First-principles data

At the r²SCAN level, a neutral antimony vacancy (V_{Sb}) in Ga6PAs3Sb2 (C222) (cell size N_atoms = 24) (remark: doubtful: the moment doesn't fit the electron count, so bands are partly filled on this k-mesh) shows a net μ_spin per cell of 0.760 Bohr magnetons and a highest spin moment of any atom of 0.132 Bohr magnetons.
At the LDA level, phosphorus replacing sulfur (P_{S}) (next to 3 Ba and 3 Pb) in BaPb2S3 (P-3m1) (P doping level: 16.7%) (remark: doubtful) shows a net μ_spin per cell of 0.000 Bohr magnetons and a highest spin moment of any atom of 0.000 Bohr magnetons.
At the r²SCAN level, Ti substituting for Mg in MgC2 (P42/mnm) (1 in 16) shows a net μ_spin per cell of 2 Bohr magnetons and a highest spin moment of any atom of 1.135 Bohr magnetons.
According to BEEF-vdW, molybdenum replacing tantalum (Mo_{Ta}) in wolframite InTaO4 (site fraction 1/4) has a net μ_spin per cell of 1 Bohr magnetons and a highest spin moment of any atom of 0.769 Bohr magnetons.
At the HISS level, vanadium replacing titanium (next to 4 Pt, 4 Ti and 4 Zn) in Ti3Pt2Zn (Pmma) (site fraction 1/12) (remark: doubtful) shows a net μ_spin per cell of 10.58 Bohr magnetons.
According to r2SCAN+D3(BJ), a neutral germanium vacancy (Vac_{Ge}) in VGeO4 (I-4) (cell size N_atoms = 30) has a net μ_spin per cell of 1 Bohr magnetons and a highest spin moment of any atom of 0.782 Bohr magnetons.
According to PBEsol, gold replacing beryllium (Au_{Be}) (site 1 of 2) in MgBe2Te3 (Cc) (site fraction 1/12) (remark: doubtful: the moment doesn't fit the electron count, so bands are partly filled on this k-mesh) has a net μ_spin per cell of 0.706 Bohr magnetons and a highest spin moment of any atom of 0.102 Bohr magnetons.
At the r²SCAN level, a neutral Mg vacancy in RbMg4P2As (P4/mmm) (32-atom cell) shows a net μ_spin per cell of 1.99 Bohr magnetons and a highest spin moment of any atom of 0.406 Bohr magnetons.
At the r²SCAN level, Ge substituting for Tl in Li2AgTlCl6 (R3) (1 in 4) shows a net μ_spin per cell of 1 Bohr magnetons and a highest spin moment of any atom of 0.258 Bohr magnetons.
At the r2SCAN+rVV10 level, antimony replacing platinum (Sb_{Pt}) in Tl2PtCl4Br2 (I4/mmm) (site fraction 1/4) shows a net μ_spin per cell of 0.999 Bohr magnetons and a highest spin moment of any atom of 0.193 Bohr magnetons.
According to EV93, a neutral zinc vacancy (V_{Zn}) (site 4 of 4) in Zn7SSe6 (Imm2) (cell size N_atoms = 28) (remark: doubtful) has a net μ_spin per cell of 0.274 Bohr magnetons and a highest spin moment of any atom of 0.079 Bohr magnetons.
According to HSE06, a neutral V vacancy in VSnS4 (Imma) (36-atom cell) has a net μ_spin per cell of 1 Bohr magnetons and a highest spin moment of any atom of 1.012 Bohr magnetons.